First-principles data

Zr2RuIn (space group P2/m, no. 10) was studied in DFT-r2SCAN, where its formation energy equals -0.48 eV/atom.

Within DFT-r2SCAN, Co6AlGe (space group P4/mmm, no. 123) is found to have a formation energy of -0.13 eV/atom.